DFT results

## beta-triniobium octabromide
RPBE results
remark: it relaxed far from the starting structure; in its own antiferromagnetic order
net magnetic moment μ: 0.00 μB per atom

## CaMgBe4P4 [P-3m1]
DFT (r2SCAN) results
volume: 15.1 Å³/atom

## amorphous Y73Hf21Al6 oxynitride with 40% N
DFT (r2SCAN) results
remark: a learned potential made the glass
zero-frequency dielectric constant: 21.739

## InBi2 [P21/m, No. 11]
r²SCAN+rVV10 results
ε2^inter(3 eV): 16
ε2^inter(5 eV): 5.0